{"compound": "trigonal BaRuTeO6", "space_group": "P312", "method": "r²SCAN+rVV10", "maximum atom-resolved spin moment [μ_B]": 1.288}
{"compound": "tetragonal Ba2CrHfO6", "space_group": "I4/mmm", "method": "r²SCAN+U", "modulus of the chromium nuclear quadrupole coupling e²Qq/h [MHz]": 28.9, "position of the highest-frequency peak in the chromium NQR spectrum [MHz]": 14.5, "EFG tensor eigenvalue Vzz for Hf [×10²¹ V/m²]": -8.64, "quadrupole asymmetry parameter for hafnium": 0.00, "modulus of the hafnium nuclear quadrupole coupling e²Qq/h [MHz]": 704, "position of the highest-frequency peak in the hafnium NQR spectrum [MHz]": 151}
{"compound": "trigonal Bi2In4S9", "space_group": "P-3c1", "method": "r2SCAN", "gravimetric heat capacity (T = 300 K) [kJ/(kg K)]": 0.304}
{"compound": "monoclinic SbO2F", "space_group": "C2/c", "system": "temperature: 300 K", "method": "r2SCAN", "100 × F_cubic/F_harmonic at classical thermal displacements": 15, "percentage share of four-phonon interactions in the scattering of heat-conducting phonons": 4, "percentage contribution of tunneling to thermal conductivity": 1}
{"compound": "monoclinic Rb2MgU2Se6", "space_group": "C2/m", "method": "HSE06", "calculated smallest valence-to-conduction band separation at the same k-point [eV]": 2.05}
{"compound": "Cr14MoO24", "space_group": "P-1", "method": "r²SCAN+U", "cell volume per atom [Å^3/atom]": 10.1}
{"compound": "sinoite (disilicon dinitride oxide)", "system": "V_{O}–V_{Si} complex", "method": "r2SCAN", "remark": "the host may rearrange around v_Si(-2); v_Si can rearrange into a lower defect", "E_bind for (V_{O}-V_{Si})′′ from V_{O}^{×} + V_{Si}′′ (energy released on pairing) [eV]": 3.09}
{"compound": "rhombohedral LaCdPO", "space_group": "R-3m", "method": "SevenNet-0 (machine-learned potential)", "G_Hill [GPa]": 29.69, "VRH-averaged elastic modulus E [GPa]": 78.62, "c11 [GPa]": 120.1, "c12 [GPa]": 57.27, "c13 [GPa]": 55.53, "c33 [GPa]": 97.53}